DFT results

formula	symmetry	system	functional	remark	CBM effective mass [mₑ]
Cs₃TbTm₂Te₆	C2/m	-	r2SCAN+rVV10	-	0.44
Al₈P₅As₃	Amm2	-	PBEsol	doubtful	0.31
PbFI	-	free-standing 2D crystal	r2SCAN	-	0.31
ScTaO₄	C2/c	-	r2SCAN	-	1.50
Mg2ZrPbO6	R3	-	PBEsol	-	0.51
tetragonal CaTiO₃ perovskite	-	-	r2SCAN+D3(BJ)	doubtful	0.83
SnPt2O6	C2/m	sheet, 2 layers	HISS+SOC	-	1.05
Ba2VBr6	P21/c	-	r2SCAN+U+rVV10	-	13.00
TlReF₆	C2/m	-	r2SCAN	-	25.00
Pm4SmN5	I4	-	r2SCAN	-	0.13
MgZn₃Si₂O₈	Cm	-	r2SCAN	-	0.33
K₃Sc₃Se₂STe₃	Cm	-	TM	doubtful	0.63
Hf2CN4	P-3m1	+2% biaxial strain in the (0001) plane	GLLB-SC	-	0.94
NaTl3Be2Cl8	P-3m1	-	r2SCAN+rVV10	-	0.70
C₁₂H₂₈N₂O₄Pd	P1̄	-	r2SCAN+rVV10	-	22.00
Pb₂SnZnS₄	Pm	8 GPa	MS0	-	0.39